DFT-PBE gives ScMg5Pt6Sn3 [P3m1] a unit cell volume (15 atoms) of 294.6 Å³ and a volume per atom of 19.64 Å³. DFT (LDA) gives trigonal Se [P3$_{1}$21] a unit cell volume (3 atoms) of 69.26 Å³ and a volume per atom of 23.09 Å³. DFT-r2SCAN gives cubic Os$_{2}$Zr [Fd-3m] a unit cell volume (Z = 8) of 402.5 Å³. r2SCAN+rVV10 predicts that monoclinic Ge$_{2}$SbTeSe$_{2}$ [Pm] has a unit cell volume (12 atoms) of 329.2 Å³ and a volume per atom of 27.44 Å³. DFT-HSE06 gives ZnSiO3 [R-3c] a unit cell volume (hexagonal axes, 30 atoms) of 249.6 Å³. DFT-PBEsol gives tetragonal Al$_{3}$PtCa [I4mm] a unit cell volume of 193.7 Å³, a number of formula units Z of 2 and a volume per atom of 19.37 Å³. PET-MAD-S 1.6 (machine-learned potential) predicts that monoclinic SnHgCu$_{2}$Se$_{2}$STe [Cm] has a unit cell volume (16 atoms) of 402.0 Å³. SevenNet-0 (machine-learned potential) predicts that hexagonal PdSrSb [P6$_{3}$/mmc] has a unit cell volume of 166.2 Å³, a number of atoms in the cell of 6 and a volume per atom of 27.71 Å³. DFT-r2SCAN predicts that rhombohedral V$_{2}$Ti$_{2}$C$_{3}$N [R-3m] has a unit cell volume (hexagonal axes, Z = 3) of 224.0 Å³. PET-OMat-S (machine-learned potential) predicts that Sn3GeSi2 [C2221] has a unit cell volume (24 atoms) of 687.8 Å³. PET-OMAD-S (machine-learned potential) gives monoclinic Ge$_{2}$Bi$_{2}$Te$_{5}$ [Cm] a unit cell volume of 562.5 Å³ and a number of atoms in the cell of 18. DFT-PBE predicts that PbCdSe2 [R3m] has a unit cell volume (hexagonal axes) of 830.5 Å³ and a number of atoms in the cell of 24. optB86b-vdW predicts that trigonal CHPO [P3m1] has a unit cell volume of 36.08 Å³, a number of formula units Z of 1 and a volume per atom of 9.020 Å³. DFT (LDA) predicts that hexagonal Ni$_{2}$In$_{2}$Te [P-6m2] has a unit cell volume (Z = 1) of 95.24 Å³. DFT-r2SCAN gives monoclinic Tl$_{2}$Sb$_{2}$OF$_{10}$ [P2/c] a unit cell volume of 484.2 Å³ and a number of formula units Z of 2. HSEsol predicts that NaAgCl4 [P21/c] has a unit cell volume of 310.3 Å³ and a number of atoms in the cell of 12.